Computed values

CdAlAsSe in R3m by DFT-r2SCAN → ε∞ (r2SCAN) 7.42
Nb2Fe3Ru in P63/mmc by DFT-r2SCAN → Nb 4d partial density of states at the Fermi level per eV per Nb atom 1.17, Fe 3d partial density of states at the Fermi level per eV per Fe atom 0.67, Ru 4d partial density of states at the Fermi level per eV per Ru atom 0.82
C18H18N4O8S2Zn in P-1 by r2SCAN+rVV10 → electron effective mass for density of states calculations 15 mₑ, Nc at room temperature 1.4e+21 per cm³, energy offset of the second conduction band from the first 0.06 eV, effective mass (holes) 5.8 mₑ, mdh* 6.3 mₑ, Nv at room temperature 3.9e+20 per cm³
SrZnB2O5 in C2, neutral H interstitial, 27-atom cell, from the pure elements by TPSS (remark: doubtful: it includes the strain energy of another functional's geometry) → formation enthalpy 2.85 eV
Cs3Mg2HgCl9 in P-3m1 by DFT-HSE06 → computed lowest direct bandgap 3.45 eV, computed Eg (with SOC) 3.34 eV, computed minimum direct band gap with spin-orbit coupling 3.40 eV
Tl2HgBr8 in C2/m by r2SCAN+rVV10 shifted to the HSE06 gap → index of refraction for b-polarized light (589 nm) 2.25, refractive index at 589 nm nearly normal to the ab plane 2.33, refractive index n at 6° from [100] (λ = 589 nm) 2.41
Tl3Ho2PuS6 in C2/m by r2SCAN+rVV10 → total magnetic moment μ_tot excluding 4f electrons 0.00 μB per formula unit
YMgAu2 in P4/mmm by DFT-r2SCAN → real part of the dielectric constant at a wavelength of 633 nm -15, ε″(633 nm) 10
Y2ScHfN4 in P2/m by DFT-r2SCAN (remark: metallic, and in good metals electrons carry most of the heat) → B/G 1.33, longitudinal wave speed cL 7.49 km/s, speed of sound (transverse waves) 4.58 km/s, mean sound speed 5.06 km/s, Debye temp. 643 K, minimal lattice thermal conductivity (k_min) 1.7 W/m-K
amorphous In0.45Zn0.36Sn0.19O1.42 by r2SCAN+rVV10 (remark: a learned potential made the glass) → optical relative permittivity ε_opt 4.41, ε(0) 15.6
Ag2Cu2In in R-3m, (10-11)-oriented surface, film thickness 10.0 Å by DFT-PBEsol → γ_surf 0.63 J/m²
Ba3CaGeN4 in P1 by DFT-r2SCAN → formation energy -0.75 eV/atom
amorphous SiYBOxNy (Si:Y:B = 55:40:5, O:N = 57:43) by r2SCAN+rVV10 (remark: a learned potential made the glass) → longitudinal elastic wave speed 6.38 km/s, transverse sound velocity 3.38 km/s
La2Ni2Sn in P4/mbm by DFT-r2SCAN → dNN(Ni–Ni) 2.50 angstrom, shortest La–Ni distance 2.93 angstrom, shortest Ni–Sn distance 3.03 angstrom
CaCuF4 in I4/mcm, T = 600 K by DFT-r2SCAN → heat-carrier mean free path (median) 12 nm, median heat-carrier speed 2.9 km/s, thermal-conductivity-weighted median phonon lifetime 3.7 ps
YZnF6 in Fm-3m by DFT-r2SCAN → shortest Zn–F distance 1.92 angstrom, shortest Y–F distance 2.16 angstrom
LiBiSnTe3 in P3m1 by r2SCAN+rVV10 → energy above the convex hull 15 meV atom⁻¹, cohesive energy 3.01 eV/atom, density ρ 6.54 g/cm³, formation energy E_f calculated with spin–orbit coupling (SOC) -0.449 eV/atom
TaMoS4 in P1, V_Ta[0], 36-atom host supercell by HSE06+D3(BJ) → electronic DOS in a window of about ±0.4 eV centered on the Fermi energy 0.347 states/eV per atom
TiPTe in Immm by DFT-r2SCAN → ρλ figure of merit along the worst transport axis 162 ×10⁻¹⁶ Ω m²
Ca3SiO in Imma by BEEF-vdW → wavenumber of the lowest-lying optical phonon at the Brillouin zone centre (negative if imaginary) 15.33 cm-1
Ag5Al in P4/mmm, Al_i[0], 24-atom cell, Ag-rich growth conditions by DFT-r2SCAN → formation enthalpy 2.56 eV
Cs2USeBr5 in I4mm by DFT-HSE06 → computed lowest direct bandgap 2.40 eV
Er2Ni12P7 in P-6 by DFT-r2SCAN → CIELAB lightness L* 73, CIELAB red-green coordinate a* 1, colour coordinate b* 6, C* 6
NaSn2(PO4)3 in R-3c by DFT-r2SCAN → electron effective mass for density of states calculations 0.47 mₑ, Nc at room temperature 8.2e+18 per cm³, energy offset of the second conduction band from the first 0.62 eV, effective mass (holes) 2.0 mₑ, mdh* 2.3 mₑ, Nv at room temperature 8.7e+19 per cm³